{"compound": "WTaTe₄", "space_group": "Pmn2₁", "method": "r2SCAN+rVV10", "DOS at the Fermi level (SOC included) [per eV per atom]": 0.36}
{"compound": "Au₄YCa", "space_group": "Amm2", "method": "r2SCAN", "DOS at the Fermi level (SOC included) [per eV per atom]": 0.51}